Simulation summary

Formula; Symmetry; Method; Compression modulus [GPa]; experiment
tetragonal MnNi₆Ge; No. 123; DFT (r2SCAN); 197; -
alpha-MnS; Fm-3m; DFT (r2SCAN); 84; bulk modulus = 72 GPa (alabandite, powder, isothermal, static compression)